Computed values

AlBGaSb<sub>3</sub> (Imm2); PET-MAD-S 1.6 (machine-learned potential); unit cell volume 301.9 Å³; number of atoms in the cell 12